Simulation summary

formula; symmetry; functional; result
Ac2TeSe; R-3m; r2SCAN+rVV10; "unit-cell volume (hexagonal axes) 409.2 Å³; number of formula units Z 3"
L12 AlCu3; Pm-3m; PET-OMat-S (machine-learned potential); conventional cell volume (4 atoms) 49.65 Å³
NiMn2Ge; P4/mmm; LDA; "unit cell volume 44.60 Å³; number of atoms in the cell 4"
TaBaS3; P63/mmc; r²SCAN; "cell volume 236.7 Å³; number of formula units Z 2; volume per atom 23.67 Å³"
PtRhCo6; Fm-3m; r²SCAN; "cell volume V 385.9 Å³; number of atoms in the cell 32"
Ga6As2PSb3; P31m; MACE-MPA-0 (machine-learned potential); conventional cell volume (Z = 1) 315.8 Å³
GaSc2CaC; P4/mmm; r²SCAN; unit-cell volume (Z = 1) 99.75 Å³
NiCo5Nb2; Cmmm; r²SCAN; cell volume (Z = 2) 194.6 Å³